Simulation summary

Formula; Symmetry; System; Method; Result
AlCsF4; #15; -; r2SCAN; "density 3.72 g/cm³; energy above competing phases 39 meV/atom; cohesive energy 4.91 eV/atom"
NiUAs2; #129; -; r2SCAN; formation energy -0.77 eV per atom
InCsO2; #122; -; r2SCAN+rVV10; "density 5.66 g/cm³; energy above competing phases 14 meV/atom; cohesive energy 4.01 eV/atom"
InBa3Sb3; #12; -; BEEF-vdW; density 5.03 g/cm³
LaScO3; P-6m2; -; MS2; formation energy -3.38 eV per atom
Tl3NbS4; I-43m; -; r2SCAN+rVV10; electron effective mass 1.71 electron masses
La2H5; P4/mmm; -; phonons alone in r2SCAN, at 300 K; mean free path of electrons at 300 K in r2SCAN 6.3 nm
massicot (PbO); -; isolated sheet, 3-layer; MACE-MPA-0+D3(BJ) (machine-learned potential); cleavage energy 0.48 J/m²